## K₂YbMgP₂ (space group P4̄m2, no. 115)
r²SCAN + spin-orbit coupling results
magnitude of the valence-band spin splitting: 43 meV
conduction-band spin splitting: 0.00 meV

## Mn₃Co₄Ge (space group Cmcm, no. 63)
PET-OMat-S (machine-learned potential) results
volume: 11.6 Å^3/atom